Computed values

[r2SCAN meta-GGA] AlGa₄Mn (I4/mcm): worst-axis ρ_0λ = 25.3 ×10⁻¹⁶ Ω m²
[r2SCAN meta-GGA] Th2ScAl3 (P63/mmc): worst-axis ρ_0λ = 29.7 ×10⁻¹⁶ Ω m²
[r2SCAN meta-GGA] In₃SnZn (P2₁/c): worst-axis ρ_0λ = 18.8 ×10⁻¹⁶ Ω m²
[r2SCAN+rVV10] La6MnTe2 (P-62m): worst-axis ρ_0λ = 39.5 ×10⁻¹⁶ Ω m², current spin polarisation P = -41 %
[r2SCAN meta-GGA] Mg₄PdSn₂ (Cmmm): worst-axis ρ_0λ = 19.1 ×10⁻¹⁶ Ω m²
[r2SCAN meta-GGA] AsCGeSc₄ (I4mm): worst-axis ρ_0λ = 24.1 ×10⁻¹⁶ Ω m²
[r2SCAN meta-GGA] Rh₆UZr (P4/mmm): worst-axis ρ_0λ = 11.4 ×10⁻¹⁶ Ω m²
[r2SCAN meta-GGA] Mg₆Ni₅ (Immm): worst-axis ρ_0λ = 25.5 ×10⁻¹⁶ Ω m²
[r2SCAN meta-GGA] Ni2ZrSb (P63/mmc): worst-axis ρ_0λ = 37.4 ×10⁻¹⁶ Ω m²
[r2SCAN meta-GGA] BiLa₈Sn₅ (I4̄): worst-axis ρ_0λ = 54.9 ×10⁻¹⁶ Ω m²
[r2SCAN meta-GGA] P₄Pd₄Ti₅ (I4/m): worst-axis ρ_0λ = 21.8 ×10⁻¹⁶ Ω m²
[r2SCAN meta-GGA] CaRh2Ga9 (P6/mmm): worst-axis ρ_0λ = 30.8 ×10⁻¹⁶ Ω m²
[r2SCAN meta-GGA] La3ScIn2 (Ibam): worst-axis ρ_0λ = 64.6 ×10⁻¹⁶ Ω m², current spin polarisation P = 44 %
[r2SCAN meta-GGA] MnPt₅ (P6̄2m): worst-axis ρ_0λ = 10.4 ×10⁻¹⁶ Ω m²
[r2SCAN+U] CrNi₂O₆Sn (R3): worst-axis ρ_0λ = 52.1 ×10⁻¹⁶ Ω m², current spin polarisation P = 100 %
[r2SCAN+rVV10] La₄RhSe₃ (Cmmm): worst-axis ρ_0λ = 42.5 ×10⁻¹⁶ Ω m²
[r2SCAN meta-GGA] Al₂GdSi₂ (P3̄m1): worst-axis ρ_0λ = 77.2 ×10⁻¹⁶ Ω m², current spin polarisation P = 3 %
[r2SCAN meta-GGA] Mg₅Sb₄ (Cmce): worst-axis ρ_0λ = 120 ×10⁻¹⁶ Ω m²
[r2SCAN meta-GGA] As₄Ca₂MgPd₃ (P4̄m2): worst-axis ρ_0λ = 32.7 ×10⁻¹⁶ Ω m²
[r2SCAN meta-GGA] epsilon1-Cu3Ge (Pmmn): worst-axis ρ_0λ = 11.6 ×10⁻¹⁶ Ω m²
[r2SCAN meta-GGA] SrRhGa2 (Pnma): worst-axis ρ_0λ = 70.3 ×10⁻¹⁶ Ω m²
[r2SCAN meta-GGA] Cu₄Hf₂Si₄Zr (Immm): worst-axis ρ_0λ = 23.3 ×10⁻¹⁶ Ω m²
[r2SCAN meta-GGA] Au₃Ba₂Zn (Fmmm): worst-axis ρ_0λ = 26.4 ×10⁻¹⁶ Ω m²
[r2SCAN meta-GGA] LaRh3Sb (Imma): worst-axis ρ_0λ = 21.7 ×10⁻¹⁶ Ω m²